Simulation summary

| Formula | Symmetry | Functional | B$_0$ [GPa] |
|---|---|---|---|
| lithium barium niobium nitride (Li$_3$Ba$_2$NbN$_4$) | C2/c, monoclinic | r2SCAN+rVV10 | 65 |